Crystal  Symmetry  Functional  Result
CaAgMnCl6  P-31c  r²SCAN+U  Bader partial charge averaged over Ag sites 0.79 e; Bader partial charge averaged over Ca sites 1.60 e; Bader partial charge averaged over Mn sites 1.54 e; Bader partial charge averaged over Cl sites -0.66 e
La5ZnSe4  I4/m  r²SCAN+rVV10  Bader partial charge averaged over La sites 1.50 e; Bader partial charge averaged over Zn sites -1.58 e; Bader partial charge averaged over Se sites -1.48 e
Tb2O3  P-3m1  DFT (r2SCAN)  Bader partial charge averaged over Tb sites 2.15 e; Bader partial charge averaged over O sites -1.43 e
MgPt2In2  Pmmn  DFT (r2SCAN)  Bader partial charge averaged over Mg sites 1.62 e; Bader partial charge averaged over Pt sites -1.46 e; Bader partial charge averaged over In sites 0.65 e
NiHf4S8  C2/m  DFT (r2SCAN)  Bader partial charge averaged over Ni sites 0.62 e; Bader partial charge averaged over Hf sites 2.15 e; Bader partial charge averaged over S sites -1.15 e
Rb2KYbF6  P21/c  DFT (r2SCAN)  Bader partial charge averaged over Rb sites 0.91 e; Bader partial charge averaged over K sites 0.89 e; Bader partial charge averaged over Yb sites 2.30 e; Bader partial charge averaged over F sites -0.83 e
Ti2Rh2Zn3  C2/m  DFT (r2SCAN)  Bader partial charge averaged over Ti sites 1.43 e; Bader partial charge averaged over Rh sites -1.32 e; Bader partial charge averaged over Zn sites -0.07 e
NiPt  Cmmm  DFT (r2SCAN)  Bader partial charge averaged over Ni sites 0.26 e; Bader partial charge averaged over Pt sites -0.26 e
RbMgSnTe3  P21/m  r²SCAN+rVV10  Bader partial charge averaged over Rb sites 0.79 e; Bader partial charge averaged over Mg sites 1.60 e; Bader partial charge averaged over Sn sites 0.78 e; Bader partial charge averaged over Te sites -1.06 e
RbReCl4  Cmcm  r²SCAN+rVV10  Bader partial charge averaged over Rb sites 0.88 e; Bader partial charge averaged over Re sites 1.34 e; Bader partial charge averaged over Cl sites -0.55 e
SrAg5Zn2  Immm  DFT (r2SCAN)  Bader partial charge averaged over Sr sites 1.41 e; Bader partial charge averaged over Ag sites -0.29 e; Bader partial charge averaged over Zn sites 0.03 e
Rh2CuGa  P4/mmm  DFT (r2SCAN)  Bader partial charge averaged over Rh sites -0.44 e; Bader partial charge averaged over Cu sites 0.23 e; Bader partial charge averaged over Ga sites 0.66 e
LaCu4Zn8  I4/mmm  DFT (r2SCAN)  Bader partial charge averaged over La sites 1.40 e; Bader partial charge averaged over Cu sites -0.29 e; Bader partial charge averaged over Zn sites -0.03 e
MnNi4Pd  F-43m  DFT (r2SCAN)  Bader partial charge averaged over Mn sites 0.89 e; Bader partial charge averaged over Ni sites -0.13 e; Bader partial charge averaged over Pd sites -0.37 e
Pd8AuAl2  C2/m  DFT (r2SCAN)  Bader partial charge averaged over Pd sites -0.46 e; Bader partial charge averaged over Au sites -0.21 e; Bader partial charge averaged over Al sites 1.96 e
YNb4S8  P63/mmc  DFT (r2SCAN)  Bader partial charge averaged over Y sites 2.03 e; Bader partial charge averaged over Nb sites 1.58 e; Bader partial charge averaged over S sites -1.04 e